Hf3Te2 (I4/mmm) was studied in PBEsol+SOC, where its electron-phonon coupling strength equals 0.38, its percentage of the electron-phonon coupling constant λ from the three lowest branches equals 64 %, its T$_{c}$ equals 0.11 K, its T$_{c}$^aniso equals 0.13 K, its T$_{c}$^McMillan equals 0.12 K and its critical temperature T$_{c}$ estimated with the Allen–Dynes equation equals 0.13 K.
Within DFT (PBEsol), Rh$_{3}$GdB$_{2}$ (P6/mmm, No. 191) is found to have a λ$_{ep}$ (minority spin) of 0.76 and a transport EPC parameter in the minority spin channel of 0.80.
Al$_{3}$PtCa$_{3}$Ge$_{2}$ (P$\bar{6}$2m, No. 189) was studied in PBEsol+SOC, where its electron-phonon coupling strength equals 0.26, its percentage of the electron-phonon coupling constant λ from the three lowest branches equals 14 %, its T$_{c}$ equals 0.00 K, its T$_{c}$^aniso equals 0.00 K, its Sommerfeld constant γ including the electron-phonon factor (1 + λ) equals 8.1 mJ/(K² mol of formula units) and its total DOS at the Fermi level (both spins) equals 0.30 per eV per atom.